First-principles data

Q: What does r²SCAN give for Y3AgO6 in P-1?
A: The phonon entropy Sph(50 K) is 12 J/(mol K), the phonon entropy Sph(100 K) is 48 J/(mol K), the phonon entropy Sph(200 K) is 132 J/(mol K), the phonon entropy Sph(298 K) is 205 J/(mol K), the phonon entropy Sph(600 K) is 359 J/(mol K) and the phonon entropy Sph(1000 K) is 482 J/(mol K).

Task: estimate the r²SCAN result for MoO3 in R3c.
Answer: phonon entropy Sph(50 K) 4.8 J/(mol K), phonon entropy Sph(100 K) 18.0 J/(mol K), phonon entropy Sph(200 K) 48.4 J/(mol K), phonon entropy Sph(298 K) 74.4 J/(mol K), phonon entropy Sph(600 K) 131.6 J/(mol K) and phonon entropy Sph(1000 K) 179.2 J/(mol K)
Measurements on MoO3 (orthorhombic, Pnma) find a standard entropy of 78 J/(mol K) (298 K).